{"compound": "trigonal NiPt3O8", "space_group": "P-3m1, No. 164", "method": "BEEF-vdW", "remark": "doubtful: it relaxed to a cell whose proportions differ from the given one's by over 8%", "cell volume V (12 atoms) [Å³]": 151.1, "volume per atom [Å³]": 12.59}